With r²SCAN+rVV10, we obtain for TaSe3 (tantalum triselenide) (Pmmn, no. 59) a monolayer thickness t (top to bottom atomic plane) of 3.99 Å, a basal spacing of the crystal of 6.64 Å and a d_min (interlayer, atom to atom) of 3.65 Å. Calculations on Au2Bi on GaN(0001) with DFT-r2SCAN yield an interfacial energy σ of 1.08 J/m^2. Calculations on the (10-11) surface plane of Sc5Sn3 (P63/mcm, no. 193) (Sc-terminated, with Sn beneath) with DFT-r2SCAN yield an outward relaxation of surface Sc atoms relative to the slab center of -0.36 Å. With DFT-HSE06, we obtain for WCu2Ni (P4/mmm, no. 123) (on the lattice of WRu2Ni) a DOS within ~0.2 eV of EF of 0.345 states/eV per atom, a spin polarisation in the vicinity of the Fermi level of -44.24 % and a max. atomic spin moment ms of 1.347 μ_B. Calculations on BaCaPd2P2 (P-3m1, no. 164) with DFT-r2SCAN yield an interband ε2 at 3 eV of 4.8 and an interband ε2 at 5 eV of 6.9. Calculations on LaRhAuSi2 (I-4m2, no. 119) with DFT-r2SCAN (remark: metallic, and in good metals electrons carry most of the heat) yield a Pugh's ratio B/G of 2.58, a vl of 4.71 km/s, a transverse acoustic velocity of 2.38 km/s, an average sound velocity of 2.67 km/s, a characteristic Debye temperature Θ of 301 K and an amorphous limit of the lattice thermal conductivity of 0.75 W/(m K). With r²SCAN with spin–orbit coupling, we obtain for ScCoGa (P63/mmc, no. 194) a local orbital moment on Sc for spin quantisation along the c axis of -0.002 μ_B, a local orbital moment on Co for spin quantisation along the c axis of 0.074 μ_B and a μ_orb of Co (spins ∥ [120]) of 0.076 μ_B. Calculations on ZrNb (Pmmn, no. 59) with DFT-r2SCAN yield a compression modulus of 117 GPa. Calculations on C16H16Cl2GaNO3 (P-1) with r²SCAN+rVV10 yield a V/N of 10.1 Å³ per atom. With r²SCAN+rVV10, we obtain for cristobalite-like germanium diselenide (I-42d, no. 122) an axial thermal expansivity (1/a)(da/dT) at 300 K of 15.1 ×10⁻⁶ K⁻¹, a linear thermal expansion coefficient αb at 300 K of 15.1 ×10⁻⁶ K⁻¹ and a c-axis CTE at 300 K of 4.6 ×10⁻⁶ K⁻¹. Experiment gives GeSe2 (amorphous) a linear thermal expansion coefficient of 16 10⁻⁶/K (300 to 500 K, glass, below Tg). With rVV10, we obtain for Nb8Rh (I4/mmm, no. 139) a ΔHf of -0.14 eV per atom. Calculations on Sr3Mg2In3 (Cmcm, no. 63) with DFT-r2SCAN yield a ρλ along the worst axis of 35.8 ×10⁻¹⁶ Ω m². With DFT-r2SCAN, we obtain for LaBi2O6 (P-31m, no. 162) a C11 of 199 GPa, a C12 of 111 GPa, a C13 of 82.5 GPa, a C33 of 109 GPa, a C44 of 51.2 GPa and a C15 of 12.2 GPa. Calculations on BiGaTeO6 (P312, no. 149) with DFT-r2SCAN yield a C11 of 280 GPa, a C12 of 131 GPa, a C13 of 98.8 GPa, a C33 of 187 GPa, a C44 of 74.6 GPa and a C15 of 27.8 GPa. With DFT-r2SCAN, we obtain for Ti2V4Ga3N3 (C2/c) a ΔHf of -1.03 eV per atom. With DFT-r2SCAN, we obtain for MgCeSn (I4/mmm, no. 139) (+2% biaxial strain in the (100) plane) a V/N of 28.8 Å³ per atom.